Simulation summary

Formula  Space group  Functional  Reflectivity for light of wavelength 450 nm [%]  Reflectivity for light of wavelength 550 nm [%]  Reflectivity for light of wavelength 633 nm [%]  Reflectivity for light of wavelength 650 nm [%]
Sc3Zn4Ga4  Immm  r2SCAN meta-GGA  52  51  54  54
anti-CdCl2-type diyttrium carbide  -  r2SCAN+rVV10  28  35  39  40
LuCu₂  Imma  r2SCAN meta-GGA  48  69  75  75
Y4NiB14  P4/mnc  r2SCAN meta-GGA  35  46  47  47
Ti₁₀GaSb₆  P-31m  r2SCAN meta-GGA  40  49  50  51
YMg2Pd4Sn  R-3m  r2SCAN meta-GGA  47  46  63  64
LaMg₃In₂  C2/m  r2SCAN meta-GGA  64  65  65  65
Sc₆Au₅Ga  Cmmm  r2SCAN meta-GGA  36  37  46  47
Y₅Pt₂Sb  I4/mcm  r2SCAN meta-GGA  36  44  52  53
Ti₃WRh₂  P4/mmm  r2SCAN meta-GGA  48  54  60  61
HoNiP  P6₃/mmc  r2SCAN meta-GGA  32  40  54  54
Mg₂AlSn  P2₁/m  r2SCAN meta-GGA  72  67  62  60
FeRuIrGa  F-43m  r2SCAN meta-GGA  61  54  55  55
Ba₆MgAg₅  Cmmm  r2SCAN meta-GGA  52  36  24  24
Y₃MgAu₃In₂  Amm2  r2SCAN meta-GGA  51  54  59  60
Ba₃Pd₂Ag  R-3c  r2SCAN meta-GGA  33  38  42  45